Calculated properties

Q: What does HSE06 hybrid DFT give for Cs2CaMgSb2 (P-4m2)?
A: The cell volume (6 atoms) is 240.7 Å³.

Task: estimate the GGA-PBEsol result for cubic TaCoNiPt (F-43m).
Answer: cell volume (Z = 4) 208.5 Å³

Q: What does r²SCAN+rVV10 give for tetragonal Sr2ThO4 (I4/mmm)?
A: The cell volume (Z = 2) is 263.3 Å³.

Q: What does r²SCAN+D3(BJ) give for C10H15N3O8 (P1)?
A: The cell volume (Z = 1) is 301.8 Å³.

Q: What does GGA-PBEsol give for FeCoPt (I4mm)?
A: The cell volume (Z = 2) is 74.54 Å³.

Task: estimate the GGA-PBEsol result for rhombohedral NiZn2Cu4 (R3m).
Answer: cell volume (hexagonal axes) 247.2 Å³ and number of formula units Z 3

Q: What does AM05 give for tiemannite (HgSe)?
A: The cell volume is 241.4 Å³ and the number of formula units Z is 4.

Task: estimate the SevenNet-0 (machine-learned potential) result for SiO2 (C2/m).
Answer: cell volume 1389 Å³ and number of atoms in the cell 72